DFT results

compound	symmetry	method	result
LiI	P63mc	DFT (r2SCAN)	maximum electromechanical coupling coefficient k_t² 2.6 %; maximum longitudinal piezoelectric strain coefficient 12.4 pC/N; maximum longitudinal piezoelectric constant e33 0.17 C m⁻²; max. clamped-film piezoelectric constant e31,f 0.17 C m⁻²; highest longitudinal piezoelectric g constant 255.2 mV m/N; maximum piezoelectric energy-harvesting FOM (e31,f)²/(ε_0ε_r) 0.6 GPa
Cl4LiNaZn	Pna21, orthorhombic	r2SCAN+rVV10	maximum electromechanical coupling coefficient k_t² 18.0 %; maximum longitudinal piezoelectric constant e33 0.47 C m⁻²; max. clamped-film piezoelectric constant e31,f 0.55 C m⁻²; maximum piezoelectric energy-harvesting FOM (e31,f)²/(ε_0ε_r) 5.9 GPa; maximum thickness-shear electromechanical coupling coefficient k² 32.8 %
I2O6Zn	P21, monoclinic	DFT (r2SCAN)	maximum electromechanical coupling coefficient k_t² 39.9 %; maximum longitudinal piezoelectric strain coefficient 43.8 pC/N; maximum longitudinal piezoelectric constant e33 1.32 C m⁻²; max. clamped-film piezoelectric constant e31,f 0.36 C m⁻²; highest longitudinal piezoelectric g constant 435.8 mV m/N; maximum piezoelectric energy-harvesting FOM (e31,f)²/(ε_0ε_r) 1.3 GPa
BiBr3Cl3Li3	P31m, trigonal	DFT (r2SCAN)	maximum electromechanical coupling coefficient k_t² 7.0 %; maximum longitudinal piezoelectric constant e33 0.36 C m⁻²
Br4InLi	I-4, tetragonal	r2SCAN+rVV10	maximum electromechanical coupling coefficient k_t² 2.3 %; maximum longitudinal piezoelectric strain coefficient 9.7 pC/N; maximum longitudinal piezoelectric constant e33 0.15 C m⁻²; max. clamped-film piezoelectric constant e31,f 0.17 C m⁻²; highest longitudinal piezoelectric g constant 208.8 mV m/N; maximum piezoelectric energy-harvesting FOM (e31,f)²/(ε_0ε_r) 0.6 GPa
BiO8Sb2Y	C2, monoclinic	DFT (r2SCAN)	maximum electromechanical coupling coefficient k_t² 1.3 %; maximum longitudinal piezoelectric strain coefficient 4.8 pC/N; maximum longitudinal piezoelectric constant e33 0.67 C m⁻²; max. clamped-film piezoelectric constant e31,f 0.67 C m⁻²; highest longitudinal piezoelectric g constant 28.7 mV m/N; maximum piezoelectric energy-harvesting FOM (e31,f)²/(ε_0ε_r) 2.5 GPa
KZn(CO3)F	P-6	DFT (r2SCAN)	maximum electromechanical coupling coefficient k_t² 1.0 %; maximum longitudinal piezoelectric strain coefficient 4.2 pC/N; maximum longitudinal piezoelectric constant e33 0.24 C m⁻²; highest longitudinal piezoelectric g constant 71.3 mV m/N; dh 0.0 pC/N; largest shear piezoelectric strain constant 8.4 pC/N